CoAl(110)/LaScO₃(001)
functional: r2SCAN+rVV10
interface spacing: 1.95 Å